Calculated properties

| Formula | Space group | Case | experimental value | Functional | Sommerfeld constant [mJ/(mol K²)] |
|---|---|---|---|---|---|
| Co2Ni7 | P-31m | - | - | PBEsol+DMFT | 185.67 |
| YFe2Ge2 | I4/mmm | - | Sommerfeld coefficient = 100 mJ/(mol K²) (ThCr2Si2 type, heat capacity) | PBEsol+DMFT | 21.175 |
| HfNbSe3Te | P3m1 | - | - | PBEsol+DMFT | 8.622 |
| hexagonal Hf₃NbC₂N₂ | P-6m2 | - | - | PBEsol+DMFT | 4.696 |
| beta-MoB | Cmcm | (100) surface, 4.7 Å film | - | PBEsol+DMFT | 4.602 |
| tetragonal ScV₂ | I4/mmm | - | - | PBEsol+DMFT | 9.186 |
| monoclinic Co₃Ag₄Cu | P2/m | +0.5% biaxial strain in the (001) plane | - | PBEsol+DMFT | 233.44 |
| TiCo | Pm-3m | - | - | PBEsol+DMFT | 9.496 |